Computed values

CaFe12B6 [R-3m] was studied in DFT-r2SCAN, where its μ0M equals 1.54 T and its Fermi-level spin polarization equals -31 %.